DFT results

U2O2Te in I4/mmm by r²SCAN => mean atomic volume 20.5 A^3/atom